Calculated properties

compound & symmetry & method & remark & result \\
\hline
TiRuRhGa & F-43m & r²SCAN + spin-orbit coupling & The undoped crystal's own electrons and holes change the coefficient by 10 μV/K or more up to 10²⁰ per cm³ at 300 K, up to 10²⁰ at 600 K and up to 10²⁰ at 900 K, and the second set's often at heavier doping and lower temperature too. Those values, of which some even have their sign reversed, hang on the overlap, and on giving electrons and holes the same relaxation time. HSE06 gives these bands a gap of 0.09 eV & intrinsic σ/τ at 300 K 25 ×10¹⁸ per Ω m s; intrinsic σ/τ at 600 K 33 ×10¹⁸ per Ω m s; intrinsic σ/τ at 900 K 43 ×10¹⁸ per Ω m s \\
Sr2MgSb2 & Cmc21 & HSE06 + spin-orbit coupling & - & undoped electrical conductivity over relaxation time along the a axis at 600 K 8.3e-05 ×10¹⁸ per Ω m s; undoped electrical conductivity over relaxation time along the a axis at 900 K 0.0070 ×10¹⁸ per Ω m s; intrinsic b-axis conductivity per unit relaxation time (σb/τ) at T = 600 K 2.8e-05 ×10¹⁸ per Ω m s; intrinsic b-axis conductivity per unit relaxation time (σb/τ) at T = 900 K 0.0022 ×10¹⁸ per Ω m s; undoped electrical conductivity over relaxation time along the c axis at 600 K 3e-05 ×10¹⁸ per Ω m s; undoped electrical conductivity over relaxation time along the c axis at 900 K 0.0024 ×10¹⁸ per Ω m s \\
CaZnAsF & P4/nmm & HSE06 + spin-orbit coupling & - & undoped electrical conductivity over relaxation time along the a axis at 900 K 0.00018 ×10¹⁸ per Ω m s; undoped electrical conductivity over relaxation time along the c axis at 900 K 9.6e-06 ×10¹⁸ per Ω m s \\
Ag2CdSnTe3S & Cm & r²SCAN + spin-orbit coupling & The undoped crystal's own electrons and holes change the coefficient by 10 μV/K or more up to 10¹⁸ per cm³ at 300 K, up to 10¹⁹ at 600 K and up to 10²⁰ at 900 K, and the second set's often at heavier doping and lower temperature too. Those values, of which some even have their sign reversed, hang on the gap, and on giving electrons and holes the same relaxation time. r2SCAN usually makes a gap too narrow. HSE06 gives these bands a gap of 0.57 eV & lowest principal conductivity over scattering time at 300 K without doping 0.019 ×10¹⁸ per Ω m s; lowest principal conductivity over scattering time at 600 K without doping 0.32 ×10¹⁸ per Ω m s; lowest principal conductivity over scattering time at 900 K without doping 1.1 ×10¹⁸ per Ω m s \\
ScPSe4 & P-1 & HSE06 + spin-orbit coupling & - & electrical conductivity per relaxation time σ/τ of the undoped material in its most conductive direction at 900 K 0.00043 ×10¹⁸ per Ω m s; second-largest principal value of intrinsic σ/τ at 900 K 0.00023 ×10¹⁸ per Ω m s; lowest principal conductivity over scattering time at 900 K without doping 7.1e-05 ×10¹⁸ per Ω m s \\
Bi3Te2S & P-3m1 & HSE06 + spin-orbit coupling & - & undoped electrical conductivity over relaxation time along the a axis at 300 K 3.8 ×10¹⁸ per Ω m s; undoped electrical conductivity over relaxation time along the a axis at 600 K 10 ×10¹⁸ per Ω m s; undoped electrical conductivity over relaxation time along the a axis at 900 K 15 ×10¹⁸ per Ω m s \\